Calculated properties

| compound | method | cell volume (Z = 8) [Å³] |
|---|---|---|
| spinel Cr2CoO4 | r²SCAN | 575.1 |